First-principles data

| crystal | symmetry | case | functional | polar optical phonon scattering rate of holes in the pure crystal at 300 K [per ps] | AMSET-predicted Seebeck coefficient α at n_h = 10¹⁹ cm⁻³ and T = 300 K [uV/K] |
|---|---|---|---|---|---|
| TiNiSi | F-43m | temperature: 300, bands: hse06, carriers: holes, doping: 19 | AMSET without the carriers' screening of phonons (r2SCAN's bands fitted to HSE06's, with spin-orbit coupling) | 12.8 | 477 |